Computed values

evGW@r²SCAN run on orthorhombic C2N2S3 in Pnma, orthorhombic finished: calculated direct band gap = 5.633 eV
PBEsol run on tetragonal NbPdGa in I4mm, tetragonal finished: min. optical phonon freq. at Γ (imag. as negative) = 139.1 cm⁻¹, phonon-limited basal-plane resistivity at 300 K = 13.76 μΩ-cm, phonon-limited resistivity along the c axis at 300 K = 16.43 μΩ-cm, λ = 0.301, average distance an electron travels between collisions at 300 K = 12.37 nm
r²SCAN+rVV10 run on monoclinic InPSe2S2 in C2, monoclinic finished: Pugh ratio (K/G) = 1.84, longitudinal acoustic velocity = 3.30 km/s, shear-wave speed cs = 1.85 km/s, average speed of sound = 2.06 km/s, θ_Debye = 207 K, theoretical minimum κL = 0.44 W/m-K
LAK run on triclinic Hg10SSeTe8 in P1, triclinic finished: calculated ε(lowest unoccupied) − ε(highest occupied) = 0.000 eV
r2SCAN run on tetragonal Zn3Be2S5(118) surface in I-4m2, tetragonal finished: E_surf = 0.67 J/m^2
r²SCAN+rVV10 run on tetragonal Al2TeS2 in I4_1md, tetragonal finished: rms vibrational amplitude of aluminum along a single axis at T = 298 K = 0.105 angstrom, rms vibrational amplitude of tellurium along a single axis at T = 298 K = 0.125 angstrom, rms vibrational amplitude of sulfur along a single axis at T = 298 K = 0.103 angstrom
r²SCAN+U run on tetragonal Sr2NiRuO6 in I4/m, tetragonal finished: calculated band gap of the insulating spin channel = 1.28 eV
HISS run on BaSrCu in I4mm finished: average volume per atom = 39.8 Å3/atom